Within WC, corundum-type In2O3 is found to have an average electron effective mass of 0.15 m0. Experiment gives In2O3 (Ia-3) an electron mass of 0.3 m_e (density-of-states).